Calculated properties

Calculations on calcium carbide in I4/mmm, #139 with r²SCAN + SOC yield an intrinsic carrier concentration at 900 K of 6.6e+15 cm^-3.
Calculations on platinum diphosphide in Pnnm, #58 with DFT-r2SCAN yield a shortest P–P distance of 2.19 Å and a shortest Pt–P distance of 2.38 Å.
Calculations on NbCrGa in Amm2, #38 with DFT-r2SCAN yield a density of electronic states at ε$_F$ of 0.65 per eV per atom.
With DFT-r2SCAN, we obtain for U$_2$ScB$_6$C$_3$ in P6/mmm, #191 an Im ε$_{inter}$ at ħω = 3 eV of 12 and an Im ε$_{inter}$ at ħω = 5 eV of 7.9.
With RPBE against the same mixture relaxed again, we obtain for MgZn$_3$Te$_4$ in I$\bar{4}$2m, #121 (compare: mixture) a RPBE reaction energy for formation from the competing phases of 10 meV per atom.
With DFT-r2SCAN, we obtain for Nb$_2$V$_3$Mo$_3$ in Immm, #71 a Nb-site V$_{zz}$ of -4.68 ×10²¹ V/m², an EFG asymmetry parameter η at the Nb site of 0.92, a Nb quadrupolar coupling magnitude of 36.2 MHz and a position of the highest-frequency peak in the niobium NQR spectrum of 5.60 MHz.
Calculations on YAgP$_2$Se$_6$ in P$\bar{3}$1c, #163 with r²SCAN+rVV10 yield a volume of 25.5 A^3/atom.
Calculations on WAg$_2$Cu in P4/mmm, #123 with DFT (LDA) yield a volume of 14.5 A^3/atom.
Calculations on Zr$_2$BS MAX phase with DFT-r2SCAN yield a formation energy per atom of -1.38 eV/atom.
With DFT (LDA), we obtain for SnPbSi in P3m1, #156 (on the lattice of SnGeSi) (remark: without LO-TO splitting) a highest phonon wavenumber at q = 0 (without LO–TO splitting) of 525 1/cm.
Calculations on a film of hexagonal NbSi$_2$(0001) on cubic CaO(100) with r²SCAN+rVV10 (remark: this method failed a lab check: work of separation) yield an interfacial work of separation of 0.914 J m-2.
With DFT-r2SCAN, we obtain for a (113)-oriented surface of Pt$_4$Si in P4/nmm, #129 (terminated by 2 Pt over Si) a perpendicular relaxation of the outermost platinum atoms away from the slab's central plane of -0.17 Å.
With DFT-HSE06, we obtain for Ta$_2$CN in P$\bar{6}$m2, #187 (remark: doubtful: it includes the strain energy of another functional's geometry) a formation energy per atom of -0.78 eV/atom.
Calculations on cesium hexafluoroplatinate(IV) in P$\bar{3}$m1, #164 with DFT-r2SCAN yield a volume of 18.7 A^3/atom.
Calculations on CoPa$_2$SnO$_8$ in Cmmm, #65 with r²SCAN+U yield an E above hull of 66 meV per atom, a crystallographic density D$_x$ of 7.84 g/cm3 and a DFT+SOC formation energy of -2.954 eV/atom.
With DFT-PBEsol, we obtain for Co$_5$Pd$_4$Ni in P3m1, #156 (+2% uniaxial strain along [1-100]) (remark: doubtful) an average DOS within approximately ±0.2 eV of the Fermi level of 1.011 states/eV per atom, a spin polarization near E$_F$ of -68.57 % and a strain-induced change in total energy of 3.803 meV per atom.